NiAs-type VS (space group P6_3/mmc, no. 194), external pressure of 10 GPa / HSE06 / theoretical band gap 0.00 eV
SnPdSe3 (space group C2/m, no. 12) / optB88-vdW / volume 27.7 Å³ per atom
MgFrP (space group P4/nmm, no. 129) / r²SCAN+rVV10 / electron DOS effective mass 0.39 m_e / conduction-band effective DOS at 300 K 6.1e+18 per cm³ / spacing of the two lowest CBs 0.00 eV / hole eff. mass 1.1 m_e / hole DOS mass m_dh 4.8 m_e / effective density of states in the valence band at 300 K 2.7e+20 per cm³
C8H7CdFO6 (space group P-1) / r²SCAN+rVV10 / 2p orbital population per O atom (occupied states) 4.9 / occupied O 2p band centre relative to the VBM -3.45 eV / 2p orbital population per F atom (occupied states) 5.3 / occupied F 2p band centre relative to the VBM -5.36 eV
AgTe2Se (space group I4/mmm, no. 139) / r²SCAN+rVV10 / Ag 4d contribution to N(E_F) in states per eV per Ag atom 0.14 / Te 5s contribution to N(E_F) in states per eV per Te atom 0.024 / Te 5p contribution to N(E_F) in states per eV per Te atom 0.58 / Se 4p contribution to N(E_F) in states per eV per Se atom 0.46
Mg8B5N10I (space group Imma, no. 74), temperature: 300 K / r2SCAN / 100 × F_cubic/F_harmonic at classical thermal displacements 16 / four-phonon percentage of the total scattering rate of heat-carrying phonons 9 / off-diagonal contribution to lattice thermal conductivity in percent 7
Cs3In3P4O16 (space group C2/c, no. 15) / r²SCAN shifted to the HSE06 gap / refractive index n (λ → ∞) 1.64 / optical dielectric constant 2.68 / index of refraction at 589 nm 1.65 / long-wavelength birefringence 0.020 / Δn at 589 nm 0.021 / Abbe coefficient 64
Ho2LiRbO4 (space group Cmcm, no. 63) / HSE06 (remark: 4f levels left out) / theoretical direct band gap 5.18 eV
CdCaKBr5 (space group C2/c, no. 15) / r²SCAN+rVV10 / E_above_hull 58 meV atom⁻¹ / E_coh 3.20 eV/atom / crystallographic density D_x 3.56 g cm⁻³
Sc2Mg2N (space group P-3m1) / r2SCAN / crystallographic density D_x 2.70 g cm⁻³ / energy relative to competing phases 35 meV atom⁻¹ / E_coh 4.12 eV/atom / Fermi-level density of states 0.61 per eV per atom
Zr2Pd3In (space group P-3m1) / r2SCAN / average atomic basin volume of zirconium from Bader analysis 13.8 Å^3 / average atomic basin volume of palladium from Bader analysis 21.1 Å^3 / average atomic basin volume of indium from Bader analysis 18.8 Å^3
AgMnLaSi2 (space group I-4m2, no. 119) / r2SCAN / average atomic basin volume of lanthanum from Bader analysis 21.8 Å^3 / average atomic basin volume of manganese from Bader analysis 14.2 Å^3 / average atomic basin volume of silver from Bader analysis 19.9 Å^3 / average atomic basin volume of silicon from Bader analysis 20.3 Å^3
Ni2Nb2GeSi(010) (space group Pmc2_1, no. 26), slab thickness = 14.2 Å / r2SCAN / average nearest-neighbor distance ⟨d_NN⟩ 2.415 Å / z_max − z_min of the slab's atomic positions 12.96 Å / shortest interatomic distance 2.270 Å
Zn2NaRb7O6 (space group P-1, no. 2) / r2SCAN / bulk modulus 31 GPa
beta-tridymite SiO2 (space group P63/mmc), electrons / r²SCAN + spin-orbit coupling / Seebeck coefficient at 300 K and a carrier concentration of 1e+18 cm⁻³ -431 μV K⁻¹ / Seebeck coefficient at 300 K and a carrier concentration of 1e+19 cm⁻³ -239 μV K⁻¹ / Seebeck coefficient at 300 K and a carrier concentration of 1e+20 cm⁻³ -84 μV K⁻¹
BaCeAgS3 (space group Cmcm) / r²SCAN+rVV10 / volume 25.4 Å³ per atom
stannite-type SnMgCu2S4 / HSE06 / optical dielectric constant 6.25 / refractive index n 2.50 / birefringence 0.130 / sub-bandgap reflectance 0.184 / electronic part of the polarisability (α_el) 25.1 Å³ per formula unit
HfNi3 (space group R-3m), holes / r²SCAN + spin-orbit coupling (remark: The undoped crystal's own electrons and holes change the coefficient by 10 μV/K or more up to 10²¹ per cm³ at 300 K, up to 10²¹ at 600 K and up to 10²¹ at 900 K, and the second set's often at heavier doping and lower temperature too. Those values, of which some even have their sign reversed, hang on the overlap, and on giving electrons and holes the same relaxation time. HSE06 gives these bands no gap) / Seebeck coefficient at 900 K and a carrier concentration of 1e+18 cm⁻³ -5 μV K⁻¹ / Seebeck coefficient at 900 K and a carrier concentration of 1e+19 cm⁻³ -5 μV K⁻¹ / Seebeck coefficient at 900 K and a carrier concentration of 1e+20 cm⁻³ -4 μV K⁻¹ / Seebeck coefficient at 900 K and a carrier concentration of 1e+21 cm⁻³ 10 μV K⁻¹
hexagonal BiPO4 (space group P3_121, no. 152) / r2SCAN / net magnetization 0.00 Bohr magnetons per atom
CoIr2Ta (space group Amm2, no. 38), in the MoIr2Co lattice / r2SCAN / bulk modulus 352 GPa
Pd3Sc2Sr (space group P4/mmm, no. 123) / r2SCAN / modulus of rigidity 29.3 GPa / modulus of elasticity 78.6 GPa / Poisson's ratio 0.34 / crystallographic density D_x 6.81 g cm⁻³ / bulk modulus B 81.6 GPa / A_U 0.16
PaSc2Li3S6 (space group C2/m, no. 12) / HSE06 / theoretical band gap 0.00 eV
RbIrF5 (space group C2/c) / r²SCAN shifted to the HSE06 gap / refractive index n (λ → ∞) 1.63 / optical dielectric constant 2.65 / index of refraction at 589 nm 1.67 / long-wavelength birefringence 0.027 / Δn at 589 nm 0.054 / absorption threshold for vertical transitions at α = 1 μm⁻¹ 2.99 eV
GaZn2LiS4 (space group I-42m, no. 121) / r2SCAN / lattice thermal conductivity κ_a at 300 K from r2SCAN BTE calculations 15.07 W m-1 K-1 / BTE-calculated b-direction phonon thermal conductivity κ_ph at 300 K in r2SCAN 15.07 W m-1 K-1 / κ_L along c at 300 K (r2SCAN-BTE) 16.40 W m-1 K-1 / phonon mean free path at 50% cumulative lattice thermal conductivity at 300 K (BTE, r2SCAN) 204.4 nm / κ_L (avg., isotopically pure, 300 K, r2SCAN-BTE) 16.08 W m-1 K-1 / 4-phonon to total scattering rate ratio for heat-carrying modes (phonon BTE, r2SCAN, 300 K) 9.9 %